Simulation summary

Within PBE, Mn2ZrHfSi2 in P-62m, No. 189 is found to have a unit cell volume of 276.4 Å³, a number of formula units Z of 3 and a volume per atom of 15.35 Å³. Al3Ni2Mo in P4/mmm, No. 123 was studied in PBEsol, where its unit cell volume equals 76.72 Å³, its number of atoms in the cell equals 6 and its volume per atom equals 12.79 Å³. CuSb in Pmma was studied in r²SCAN+rVV10, where its unit cell volume equals 163.0 Å³, its number of atoms in the cell equals 8 and its volume per atom equals 20.38 Å³. β-TeO3 was studied in AM05+SOC, where its unit cell volume (hexagonal axes, Z = 6) equals 283.7 Å³.